Simulation summary

Formula  Space group  Functional  Remark  Energy of formation [eV per atom]
In2La3  Immm, no. 71  DFT (r2SCAN)  -  -0.6
Pt3SnGe2  P6/mmm, no. 191  DFT (LDA)  -  -0.2
Al4RuNiY2  Amm2, no. 38  DFT (r2SCAN)  -  -0.7
LiScInAl  Pmmm  DFT (r2SCAN)  -  -0.4
Al4SeS3H4  P1, no. 1  rVV10  -  -0.6
In4Pt4La  P63/mmc, no. 194  DFT (r2SCAN)  -  -0.8
RbNdIn2I6  R3  r2SCAN+rVV10  -  -1.2
NbAlBa4O8  Cmmm, no. 65  DFT (r2SCAN)  -  -3.1
Bi2PtHf5  I4/mcm, no. 140  r2SCAN+rVV10  -  -0.5
LiMgBN2  I-4m2  RPA@r2SCAN  -  -1.0
Bi7La3  Cmmm, no. 65  hybrid DFT (HSE06)  doubtful: it includes the strain energy of another functional's geometry  -0.7
AuAsSe  Pnma, no. 62  r2SCAN+rVV10  -  0.1
ZnCuHf4  P4/mmm, no. 123  vdW-DF  doubtful: it includes the strain energy of another functional's geometry  -0.1
NpCa2K3O6  C2/m, no. 12  r2SCAN+U  -  -2.8
ZrIn2BaSe6  C2/c, no. 15  DFT (r2SCAN)  -  -1.3
VZr2B4  Immm, no. 71  DFT (LDA)  doubtful: it includes the strain energy of another functional's geometry  -0.7
ScLuSbAs  R3m, no. 160  r2SCAN+rVV10  -  -1.4
PdNbTaS6  Cm, no. 8  rVV10  -  -0.9
MnTlSbS3  P21/m, no. 11  r2SCAN+rVV10  -  -0.6
SrTl4TeSe2  I4/mcm, no. 140  r2SCAN+rVV10  -  -0.9
CaBa  P4/nmm, no. 129  r2SCAN+SOC  doubtful: it includes the strain energy of another functional's geometry  0.0
ZnTl3Li3Br8  R-3m, no. 166  r2SCAN+rVV10  -  -1.2
HfPbLa2O6  R3, no. 146  SevenNet-0 (machine-learned potential)  -  -3.0
Ru3Zr5  P4/mmm, no. 123  DFT (r2SCAN)  -  -0.5
Ag2Ni3Cl8  C2/m  r2SCAN+U  -  -0.9
IrPd2Ga2  Cmmm  DFT (r2SCAN)  -  -0.5
C11H16Cl3N5Pd  P-1  r2SCAN+rVV10  -  -0.2
Ir3NiCo4  C2/m, no. 12  DFT (r2SCAN)  -  0.1
ZnCoPtZr  I-4m2, no. 119  optB88-vdW  doubtful: it includes the strain energy of another functional's geometry  -0.6
Sn3Pt4Sr2As  P-4m2, no. 115  DFT (r2SCAN)  -  -0.8
PtPd2Y3Li3Si3  Cc, no. 9  SOGGA11  -  -0.8
Lu4Li3Na3O9  P2/m, no. 10  hybrid DFT (HSE06)  -  -2.7